Computed values

## trigonal VTe2 (P-3m1)
PBEsol+DMFT results
Sommerfeld parameter γ: 18.774 mJ/(mol K²)

## orthorhombic PdSe2F (C222_1)
PBEsol+DMFT results
Sommerfeld parameter γ: 4.844 mJ/(mol K²)

## tetragonal Nb2MnFeIr2Al2 (P-4m2), -0.75% equibiaxial strain in (001)
PBEsol+DMFT results
Sommerfeld parameter γ: 29.000 mJ/(mol K²)

## cubic RuGe (Pm-3m)
PBEsol+DMFT results
Sommerfeld parameter γ: 0.880 mJ/(mol K²)

## cubic ScIrRhGa (F-43m)
PBEsol+DMFT results
Sommerfeld parameter γ: 1.200 mJ/(mol K²)

## tetragonal SrPd2SiP (I4mm)
PBEsol+DMFT results
Sommerfeld parameter γ: 4.450 mJ/(mol K²)

## orthorhombic ScRhCuAu (Pmmm)
PBEsol+DMFT results
Sommerfeld parameter γ: 1.232 mJ/(mol K²)

## tetragonal SmCoSi (P4/nmm)
PBEsol+DMFT results
Sommerfeld parameter γ: 7.638 mJ/(mol K²)